Computed values

Compound, Symmetry, Theory, Result
cubic ZnPdP, F-43m, HSE, volume of the unit cell 189.7 Å³; number of atoms in the cell 12
tetragonal TiPdPtCu, I-4m2, r²SCAN, conventional cell volume 113.2 Å³; number of atoms in the cell 8
YCuPb5, P4/mmm, vdW-DF-C09, conventional cell volume (7 atoms) 189.0 Å³
kesterite-type CZTS, -, vdW-DF2, volume of the conventional unit cell 357.8 Å³; number of formula units Z 2; volume per atom 22.36 Å³